crystal; space group; theory; remark; result
amorphous SiCN:H (49 at.% Si, 23 at.% C, 19 at.% N and 9 at.% H, 2.643 g/cm3); -; r2SCAN+rVV10; a learned potential made the glass; p -5.5 GPa
WTeS; P-3m1, no. 164; r2SCAN+D4; -; "density 8.72 g/cm³; decomposition energy (negative if stable) 100 meV/atom"